{"formula": "HgSb2S4", "sg": "C2/m, #12", "xc": "r2SCAN+rVV10", "density [g/cm³]": 5.05, "energy above competing phases [meV/atom]": 26, "cohesive energy [eV/atom]": 2.91}
{"formula": "K3Si3B2O10Cl", "sg": "P1", "xc": "DFT (r2SCAN)", "density [g/cm³]": 2.67, "cohesive energy [eV/atom]": 5.81}
{"formula": "UPdAs", "sg": "P63/mmc", "xc": "DFT (r2SCAN)", "density [g/cm³]": 11.12, "energy above competing phases [meV/atom]": 5, "cohesive energy [eV/atom]": 5.05, "states at Fermi level [per eV per atom]": 0.50}
{"formula": "NbVF6", "sg": "R-3", "xc": "r2SCAN+rVV10", "density [g/cm³]": 4.01, "energy above competing phases [meV/atom]": 14, "cohesive energy [eV/atom]": 5.34}
{"formula": "ZnO", "sg": "F-43m, #216", "case": "+2.4% uniaxial strain along [110]", "xc": "DFT-PBEsol", "density [g/cm³]": 5.708, "mean distance to the nearest neighbour [Å]": 1.974, "shortest distance from O to its first shell of neighbours [Å]": 1.974, "longest distance from O to its first shell of neighbours [Å]": 1.975, "mean transverse strain [%]": -0.932, "observed": "unstrained ZnO (wurtzite, P63mc): density = 5.7 g/cm³ (300 K)"}
{"formula": "Ti2V2O9", "sg": "R-3m, #166", "xc": "DFT (r2SCAN)", "density [g/cm³]": 2.23, "cohesive energy [eV/atom]": 6.23}
{"formula": "rock-salt LaAs", "sg": "Fm-3m, #225", "xc": "DFT (r2SCAN)", "density [g/cm³]": 5.96, "energy above competing phases [meV/atom]": -270, "cohesive energy [eV/atom]": 5.24, "observed": "cohesive energy = 1039 kJ/mol (heats of formation)"}
{"formula": "InZrF6", "sg": "Fm-3m", "xc": "DFT (r2SCAN)", "density [g/cm³]": 3.29, "energy above competing phases [meV/atom]": 169, "cohesive energy [eV/atom]": 4.97}
{"formula": "Cs2TiS4", "sg": "C2221, #20", "xc": "r2SCAN+rVV10", "density [g/cm³]": 3.69, "energy above competing phases [meV/atom]": 38, "cohesive energy [eV/atom]": 4.08}
{"formula": "ZrOSe", "sg": "P213", "xc": "r2SCAN+rVV10", "density [g/cm³]": 6.25, "energy above competing phases [meV/atom]": 15, "cohesive energy [eV/atom]": 6.51}
{"formula": "Na2LiAs", "sg": "F-43m, #216", "xc": "r2SCAN+rVV10", "density [g/cm³]": 2.78, "energy above competing phases [meV/atom]": 59, "cohesive energy [eV/atom]": 2.32}
{"formula": "Ba2Pd3O4Br2", "sg": "I4/mmm, #139", "xc": "rev-vdW-DF2", "density [g/cm³]": 5.66, "energy above competing phases [meV/atom]": 147, "states at Fermi level [per eV per atom]": 0.49}
{"formula": "scheelite-type CaMoO4", "sg": "I41/a, #88", "xc": "DFT-PBE", "density [g/cm³]": 4.11, "energy above competing phases [meV/atom]": -165, "cohesive energy [eV/atom]": 6.00, "observed": "density = 4.255 g/cm³ (tetragonal, X-ray density)"}
{"formula": "SbTeI", "sg": "C2/m, #12", "xc": "rev-vdW-DF2", "density [g/cm³]": 5.87, "observed": "SbTeI (orthorhombic): density = 5.96 g/cm³ (X-ray density)"}
{"formula": "LuRhGe2", "sg": "Immm, #71", "xc": "DFT (r2SCAN)", "density [g/cm³]": 9.65, "cohesive energy [eV/atom]": 5.20, "states at Fermi level [per eV per atom]": 0.246}
{"formula": "Sr5Ni2Fe2O11", "sg": "I4/mmm, #139", "xc": "r2SCAN+U", "density [g/cm³]": 5.32, "energy above competing phases [meV/atom]": 69, "states at Fermi level [per eV per atom]": 0.16}